r2SCAN predicts that monoclinic Ag₂La₂As₃ in C2/m has an electron effective mass of 0.31 electron masses. PBEsol gives orthorhombic AlGaBN₃ in Imm2 an electron effective mass of 0.42 electron masses. r2SCAN predicts that trigonal Ba₃O₂Se in P3̄m1 has an electron effective mass of 0.49 electron masses. PBEsol gives trigonal MgCa₂H₆ in P3̄m1 (remark: doubtful) an electron effective mass of 0.43 electron masses.